First-principles data

Formula, Space group, Theory, Unit cell volume (Z = 4) [Å³]
Cu2MgO4, I41/amd, PET-OMat-S (machine-learned potential), 332.9